First-principles data

We ran r²SCAN+rVV10 on GaSeBr in Pmn2$_1$ and found that its energy of exfoliation is 14.7 meV/Å^2, its exfoliation energy is 52 meV per atom, its single-layer ionisation potential is 7.04 eV, its 1L electron affinity is 4.16 eV and its monolayer thickness between outermost atomic centers is 5.72 angstrom.
When NiAu2Bi4 in R-3m is calculated with r²SCAN+rVV10, the energy of exfoliation is 58.2 meV/Å^2, the exfoliation energy is 127 meV per atom, the exfoliation energy E$_{exf}$ referenced to a more stable stacking sequence is 73.6 meV/Å^2, the monolayer DOS at E$_F$ is 0.59 per eV per atom and the monolayer work function is 4.25 eV.
We ran r²SCAN+rVV10 on Ba$_6$Pd$_2$As in C2/m and found that its energy of exfoliation is 32.4 meV/Å^2, its exfoliation energy is 200 meV per atom, its exfoliation energy E$_{exf}$ referenced to a more stable stacking sequence is 33.8 meV/Å^2, its monolayer DOS at E$_F$ is 0.70 per eV per atom and its monolayer work function is 2.55 eV.
We ran r²SCAN+rVV10 on P$_2$TeS$_8$ in C2/m and found that its energy of exfoliation is 9.2 meV/Å^2, its exfoliation energy is 45 meV per atom, its exfoliation energy E$_{exf}$ referenced to a more stable stacking sequence is 11.9 meV/Å^2 and its single-layer ionisation potential is 6.02 eV.
When Ni$_5$AsSe$_2$ in I4/mmm is calculated with r²SCAN+rVV10, the energy of exfoliation is 31.9 meV/Å^2, the exfoliation energy is 52 meV per atom, the monolayer DOS at E$_F$ is 0.79 per eV per atom, the monolayer work function is 4.71 eV and the monolayer total magnetic moment is 0.85 μB per formula unit.
We ran r²SCAN+rVV10 on HgAlTeI in P3m1 and found that its energy of exfoliation is 18.2 meV/Å^2, its exfoliation energy is 67 meV per atom, its vacuum level shift ΔE$_{vac}$ across the layer is 1.03 eV and its monolayer thickness between outermost atomic centers is 6.67 angstrom.
When C$_7$H$_7$LiO$_4$ in P2$_1$/c is calculated with r²SCAN+rVV10, the energy of exfoliation is 8.7 meV/Å^2, the exfoliation energy is 7 meV per atom, the rigid-layer exfoliation energy is 11.7 meV/Å^2 and the single-layer ionisation potential is 5.57 eV.
When MnAsS3 in C2/m is calculated with r²SCAN+rVV10, the energy of exfoliation is 17.5 meV/Å^2.